Computed values

formula; symmetry; system; method; remark; result
V₄O₇F₅; P1, No. 1; -; r2SCAN+U; -; "E above hull 40 meV per atom; theoretical density 3.48 g cm⁻³"
La₂PS; Pmmn, No. 59; -; r2SCAN+rVV10; -; "bare plasma frequency ωpl 4.13 eV; √⟨v_F²⟩ 6.87 ×10⁵ m/s; product of resistivity and mean free path 20.5 ×10⁻¹⁶ Ω m²; ωp,min 3.83 eV; Drude plasma energy (maximum over directions) 4.50 eV; product of resistivity and electron mean free path along the most favourable axis 17.8 ×10⁻¹⁶ Ω m²"
Sr₅CaS₆; C2/m, No. 12; -; HSE06; -; calculated band gap 3.43 eV
CuZn(110) on B-ended ScB2(11−21) (aluminium diboride structure); -; -; r2SCAN+rVV10; -; "reversible work per unit area to separate the interface into two free surfaces 3.22 J/m^2; interfacial work of adhesion (bounded above by 2γ of the metal) 3.22 J/m^2; equilibrium contact angle 7 °; interfacial distance 1.44 angstrom"
C₄Cl₃CoO₄Ge; R3, No. 146; -; DD-r2SCANH; -; calculated band gap 6.70 eV
Mn2ZnAs2; P-3m1; -; PBEsol; -; local spin moment on Mn 2.80 Bohr magnetons
YTi3Bi4; Fmmm; -; r²SCAN; -; "reflectance dip wavelength 400 nm; reflectance R(λ_dip) 47 %"
Zr₅Pt₂Au₃In₃Sn₂; Imm2, No. 44; -; HSEsol; -; "calculated minimum direct energy gap 0.90 eV; calculated energy gap including spin-orbit interaction 0.77 eV; theoretical density 10.38 g cm⁻³; energy relative to competing phases 15 meV per atom"
a-Si₀.₆₁Y₀.₃₉O₁.₄₅N₀.₂₄; -; -; r2SCAN+rVV10; a learned potential made the glass; "Cahill–Pohl κ_min at 300 K 1.1 W/m-K; high-temperature amorphous limit of thermal conductivity (Cahill–Pohl) 1.3 W/m-K; longitudinal wave velocity 6.00 km/s; transverse sound speed cT 3.23 km/s"
Ca₃Fe₄P₄; I4̄3m, No. 217; -; r²SCAN; -; "EFG tensor eigenvalue Vzz for P -2.96 ×10²¹ V/m²; EFG asymmetry parameter η at the P site 0.00"
Li₂C₂O₄·8H₂O; P1̄, No. 2; -; r2SCAN+rVV10; -; magnetization M 0.00 μ_B/atom
SrIr₂SiAs; I4mm, No. 107; -; r²SCAN; -; "strontium 4d density of states at the Fermi energy per eV per strontium atom 0.31; iridium 5d density of states at the Fermi energy per eV per iridium atom 0.26; silicon 3p density of states at the Fermi energy per eV per silicon atom 0.13; arsenic 4s density of states at the Fermi energy per eV per arsenic atom 0.018; arsenic 4p density of states at the Fermi energy per eV per arsenic atom 0.23"
ZrAuGa₂; P4/mmm, No. 123; -; r²SCAN; doubtful; average band velocity magnitude at EF 6.759 10⁵ m/s
Pd₅Al; P6̄2m, No. 189; -; r²SCAN; -; "palladium 4d occupation number per atom 9.3; normalized first moment of the occupied Pd 4d projected density of states about EF -2.64 eV; aluminum 3p occupation number per atom 1.9; normalized first moment of the occupied Al 3p projected density of states about EF -3.78 eV"
Pd₁₃Sn₂; P1̄, No. 2; -; r²SCAN; -; E_form -0.29 eV/atom
SrRhAgP; P4/nmm; -; r²SCAN; -; "reflectivity at 450 nm 39 %; reflectivity at 550 nm 44 %; reflectivity at 633 nm 51 %; reflectivity at 650 nm 55 %"
C₁₆H₁₀Br₁₂; P1̄, No. 2; -; r2SCAN+rVV10; -; "elastic modulus c24 0.1 GPa; elastic modulus c25 -2.0 GPa; elastic modulus c26 2.3 GPa; elastic modulus c34 0.9 GPa; elastic modulus c35 -0.4 GPa; elastic modulus c36 0.3 GPa"
Y₄CuTe; Pnma, No. 62; -; r²SCAN; -; "yttrium 4d occupation number per atom 2.2; normalized first moment of the occupied Y 4d projected density of states about EF -1.65 eV; copper 3d occupation number per atom 9.6; normalized first moment of the occupied Cu 3d projected density of states about EF -3.41 eV; tellurium 5s occupation number per atom 1.6; normalized first moment of the occupied Te 5s projected density of states about EF -12.66 eV"
Au2InSb; R-3m; -; r²SCAN; -; "closest Au–In contact distance 2.84 angstrom; closest Au–Sb contact distance 2.85 angstrom"
RaPdPoO6; P312; -; r²SCAN; -; "E above hull 5 meV per atom; energy of cohesion 4.00 eV/atom; theoretical density 7.03 g cm⁻³; ΔEf with SOC -1.176 eV/atom"
Ag2MgGeO4; I-4; O vacancy, in equilibrium with the phases into which the crystal would decompose; r2SCAN with HSE06 band edges; further charges may be stable; formation energy (charge 0, Fermi level at VBM) 2.70 eV
Ba₂AuAl₃; Fmmm, No. 69; -; r²SCAN; -; atomic volume 30.5 Å3/atom
Sr₂Zn₃; P3̄m1, No. 164; -; LDA (VWN); -; near-Fermi-level density of states (DOS, window half-width ≈ 0.2 eV) 0.763 states/eV per atom
Pr₃RuCl₃; Pnma, No. 62; -; r2SCAN+rVV10; -; theoretical density 5.89 g cm⁻³